DFT results

crystal  space group  theory  result
GaGeS  P-3m1  r2SCAN+rVV10  volume of the unit cell (6 atoms) 132.5 Å³
Mn3Cr2Fe3Co3Si5  R3m  MACE-MPA-0 (machine-learned potential)  volume of the unit cell (hexagonal axes) 521.4 Å³; number of atoms in the cell 48
HfSnS4  P-3m1  rev-vdW-DF2  volume of the unit cell (6 atoms) 136.1 Å³
CaCoGeO4  Pnma  PBE+U  volume of the unit cell 371.3 Å³; number of formula units Z 4
Nb9V  P4/mmm  r2SCAN  volume of the unit cell (10 atoms) 175.4 Å³
AlNi2Mg  P63/mmc  r2SCAN  volume of the unit cell 110.3 Å³; number of formula units Z 2
AgAuZn2  Fm-3m  r2SCAN  volume of the unit cell 248.0 Å³; number of formula units Z 4
CsMgAuSe2  Cmme  r2SCAN  volume of the unit cell 604.6 Å³; number of atoms in the cell 20
LiSi3BO8  P1  HSE06  volume of the unit cell (13 atoms) 150.8 Å³
BaSeO4  F-43m  MACE-MPA-0 (machine-learned potential)  volume of the unit cell 448.2 Å³; number of formula units Z 4
Zr2N2Se  P-3m1  r2SCAN  volume of the unit cell 76.80 Å³; number of atoms in the cell 5
K4Ac3NpS8  R-3m  r2SCAN+rVV10  volume of the unit cell (hexagonal axes, 48 atoms) 1430 Å³